Compound & Symmetry & Method & ΔE(VB1–VB2) [eV] \\
\hline
monoclinic MgSe3Zr & P21/m, no. 11 & r2SCAN+rVV10 & 0.06 \\
triclinic BLi3O8P2 & P-1, no. 2 & r²SCAN & 0.00 \\
Ta2Ni3S8 & Pbam & r²SCAN & 0.00 \\
monoclinic C11H8Cl2N2OZn & C2/c, no. 15 & r2SCAN+rVV10 & 0.09 \\
orthorhombic As2BaCaZn & Cmc21, no. 36 & r2SCAN+rVV10 & 0.00 \\
KLiSnAs2 & C2/m & r2SCAN+rVV10 & 0.26 \\
Cu2MgS2 & P-3m1 & r²SCAN & 0.08 \\
cubic Al2RuTi & F-43m, no. 216 & r²SCAN & 0.00 \\
monoclinic N2O3Ti3 & Cm, no. 8 & r²SCAN & 0.33 \\
defect chalcopyrite Al2Se4Zn & - & r²SCAN & 0.00 \\
orthorhombic Br2LiO4Sb3 & Amm2, no. 38 & r²SCAN & 0.57 \\
monoclinic K2O6Sr2U & C2/m, no. 12 & r²SCAN & 0.00 \\